formula	symmetry	case	theory	remark	result
Cs2Pd(N3)4	P21/c	self-trapped hole	r²SCAN	-	stabilisation energy of the self-trapped state 0.52 eV; trap level above the valence band edge 1.16 eV; energy cost of the lattice distortion 0.64 eV
monoclinic As₂BaO₈Zn₂	P2₁/c	small electron polaron	r²SCAN	-	stabilisation energy of the self-trapped state 0.52 eV; E_c − E_t 3.06 eV; energy cost of the lattice distortion 2.54 eV
olivine magnesium orthogermanate	-	hole self-trapping	r²SCAN	-	stabilisation energy of the self-trapped state 0.74 eV; trap level above the valence band edge 2.05 eV; energy cost of the lattice distortion 1.31 eV; hopping activation energy E_a 0.28 eV
orthorhombic BeO₃Zn₂	Imm2	small electron polaron	r²SCAN	no self-trapped carrier was found	stabilisation energy of the self-trapped state 0.00 eV
ZnGa2GeN4	I-42m	self-trapped hole	r²SCAN	no self-trapped carrier was found	stabilisation energy of the self-trapped state 0.00 eV
tetragonal BaMgO₂	P4/nmm	small electron polaron	r²SCAN	no self-trapped carrier was found	stabilisation energy of the self-trapped state 0.00 eV
rhombohedral S₃SbTl₃	R3m	small electron polaron	r²SCAN+rVV10	no self-trapped carrier was found	stabilisation energy of the self-trapped state 0.00 eV
monoclinic F₇SrTa	P2₁/m	small electron polaron	r²SCAN	-	stabilisation energy of the self-trapped state 1.27 eV; E_c − E_t 2.66 eV; energy cost of the lattice distortion 1.39 eV; hopping activation energy E_a 0.36 eV
tetragonal strontium titanate	-	small electron polaron	r²SCAN	By its imaginary polar vibration the perfect crystal would distort at 0 K, and these numbers are for the undistorted form; no self-trapped carrier was found	stabilisation energy of the self-trapped state 0.00 eV
thortveitite-type yttrium disilicate	-	hole self-trapping	r²SCAN	-	stabilisation energy of the self-trapped state 0.96 eV; trap level above the valence band edge 2.56 eV; energy cost of the lattice distortion 1.60 eV
tetragonal terbium phosphate (TbPO₄)	I4₁/amd	small electron polaron	r²SCAN	-	stabilisation energy of the self-trapped state 0.48 eV; E_c − E_t 1.25 eV; energy cost of the lattice distortion 0.77 eV; hopping activation energy E_a 0.10 eV
ZnCN2	I-42d	self-trapped electron	r²SCAN	-	stabilisation energy of the self-trapped state 0.37 eV; E_c − E_t 2.26 eV; energy cost of the lattice distortion 1.89 eV; hopping activation energy E_a 0.37 eV